{"formula": "Ca3Au2", "sg": "R-3", "xc": "r2SCAN", "electronic DOS at the Fermi energy [per eV per atom]": 0.53}
{"formula": "ScHfNi4Ga2", "sg": "P-6m2", "xc": "r2SCAN", "electronic DOS at the Fermi energy [per eV per atom]": 0.65}
{"formula": "Zr5N2", "sg": "C2/c", "xc": "r2SCAN", "electronic DOS at the Fermi energy [per eV per atom]": 0.58}
{"formula": "NiAgAu2", "sg": "P4/mmm", "xc": "r2SCAN", "electronic DOS at the Fermi energy [per eV per atom]": 0.29}
{"formula": "CoNi2ZnN", "sg": "P4/mmm", "xc": "r2SCAN", "electronic DOS at the Fermi energy [per eV per atom]": 0.35}
{"formula": "La7PtBr12", "sg": "R-3", "xc": "r²SCAN+rVV10", "electronic DOS at the Fermi energy [per eV per atom]": 0.24}
{"formula": "Sc3Zn2Al", "sg": "P4/mmm", "xc": "r2SCAN", "electronic DOS at the Fermi energy [per eV per atom]": 0.72}
{"formula": "Sr3IrSn3", "sg": "C2/m", "xc": "r2SCAN", "electronic DOS at the Fermi energy [per eV per atom]": 0.53}
{"formula": "YPd6Ga4", "sg": "P-6m2", "xc": "r2SCAN", "electronic DOS at the Fermi energy [per eV per atom]": 0.50}
{"formula": "Pt3Bi2S2", "sg": "I213", "xc": "r2SCAN", "electronic DOS at the Fermi energy [per eV per atom]": 0.19}
{"formula": "SrAg2In2", "sg": "I4/mmm", "xc": "r2SCAN", "electronic DOS at the Fermi energy [per eV per atom]": 0.46}
{"formula": "Ca8InN4", "sg": "I4/m", "xc": "r2SCAN", "electronic DOS at the Fermi energy [per eV per atom]": 0.21}